formula	space group	method	result
Ca2 Cs3 S6 U1	C2/m, monoclinic	r2SCAN+rVV10 shifted to the HSE06 gap	refractive index at long wavelengths 2.08; electronic permittivity 4.31; refractive index at 589 nm 2.16; birefringence at long wavelengths 0.028; birefringence at 589 nm 0.038; Abbe number 18
Pt<sub>2</sub>SeS<sub>3</sub>	C2/m	r2SCAN+rVV10 shifted to the HSE06 gap	refractive index at long wavelengths 3.45; electronic permittivity 11.9; refractive index at 589 nm 4.56; birefringence at long wavelengths 0.582; birefringence at 589 nm 0.960; onset of direct absorption at 1 per μm 1.84 eV
Ba<sub>3</sub>Rh<sub>2</sub>H<sub>12</sub>	P-3m1	r2SCAN shifted to the HSE06 gap	refractive index at long wavelengths 2.02; electronic permittivity 4.06; refractive index at 589 nm 2.08; birefringence at long wavelengths 0.007; birefringence at 589 nm 0.005; Abbe number 21
Y4AgBiS8	R3m	r2SCAN+rVV10 shifted to the HSE06 gap	refractive index at long wavelengths 2.48; electronic permittivity 6.15; refractive index at 589 nm 2.66; birefringence at long wavelengths 0.022; birefringence at 589 nm 0.033; Abbe number 9.9
KPbVBr6	P-31c	r2SCAN+U+rVV10 shifted to the HSE06 gap	refractive index at long wavelengths 1.97; electronic permittivity 3.87; refractive index at 589 nm 2.14; birefringence at long wavelengths 0.103; birefringence at 589 nm 0.227; onset of direct absorption at 1 per μm 2.26 eV
CoMnO<sub>4</sub>	P-1	r2SCAN+U shifted to the HSE06 gap	refractive index at long wavelengths 3.19; electronic permittivity 10.2; refractive index at 589 nm 4.04; birefringence at long wavelengths 0.568; birefringence at 589 nm 1.132; onset of direct absorption at 1 per μm 1.89 eV
RbBiGeO4	P21/m	r2SCAN shifted to the HSE06 gap + spin-orbit coupling	refractive index at long wavelengths 1.84; electronic permittivity 3.40; refractive index at 589 nm 1.89; birefringence at long wavelengths 0.068; birefringence at 589 nm 0.080; Abbe number 23
Sc2TiSe4	C2/m	r2SCAN shifted to the HSE06 gap	refractive index at long wavelengths 3.19; electronic permittivity 10.2; refractive index at 589 nm 2.65; birefringence at long wavelengths 0.551; birefringence at 589 nm 0.344; onset of direct absorption at 1 per μm 1.46 eV
iron(III) hydrogen pyrophosphate (FeHP<sub>2</sub>O<sub>7</sub>)	P2<sub>1</sub>/c	r2SCAN+U shifted to the HSE06 gap	refractive index at long wavelengths 1.70; electronic permittivity 2.88; refractive index at 589 nm 1.73; birefringence at long wavelengths 0.019; birefringence at 589 nm 0.025; Abbe number 27
MgSb2F8	C2/m	r2SCAN+rVV10 shifted to the HSE06 gap	refractive index at long wavelengths 1.65; electronic permittivity 2.71; refractive index at 589 nm 1.67; birefringence at long wavelengths 0.056; birefringence at 589 nm 0.061; Abbe number 36
AuBrF<sub>2</sub>	C2/m	r2SCAN+rVV10 shifted to the HSE06 gap	refractive index at long wavelengths 2.10; electronic permittivity 4.43; refractive index at 589 nm 2.24; birefringence at long wavelengths 0.705; birefringence at 589 nm 0.852; onset of direct absorption at 1 per μm 2.84 eV
C<sub>22</sub>H<sub>26</sub>N<sub>4</sub>O<sub>2</sub>S<sub>2</sub>	P-1	r2SCAN+rVV10 shifted to the HSE06 gap	refractive index at long wavelengths 1.80; electronic permittivity 3.23; refractive index at 589 nm 1.85; birefringence at long wavelengths 0.299; birefringence at 589 nm 0.343; Abbe number 20
barium thioaluminate (BaAl<sub>2</sub>S<sub>4</sub>)	P4/nbm	r2SCAN+rVV10 shifted to the HSE06 gap	refractive index at long wavelengths 2.06; electronic permittivity 4.24; refractive index at 589 nm 2.11; birefringence at long wavelengths 0.036; birefringence at 589 nm 0.039; Abbe number 27
SrPd<sub>2</sub>P<sub>3</sub>	P2<sub>1</sub>/c	r2SCAN shifted to the HSE06 gap	refractive index at long wavelengths 4.12; electronic permittivity 17.0; refractive index at 589 nm 3.68; birefringence at long wavelengths 0.740; birefringence at 589 nm 1.004; onset of direct absorption at 1 per μm 0.73 eV
B2 calcium telluride	-	r2SCAN+rVV10 shifted to the HSE06 gap	refractive index at long wavelengths 2.85; electronic permittivity 8.13; refractive index at 589 nm 3.51; onset of direct absorption at 1 per μm 2.13 eV; calculated onset above band gap 1.77 eV; onset of direct absorption at 10 per μm 2.31 eV
Mn<sub>2</sub>RhI<sub>6</sub>	C2/m	r2SCAN+U+rVV10 shifted to the HSE06 gap	refractive index at long wavelengths 2.41; electronic permittivity 5.79; refractive index at 589 nm 2.69; birefringence at long wavelengths 0.131; birefringence at 589 nm 0.228; onset of direct absorption at 1 per μm 1.58 eV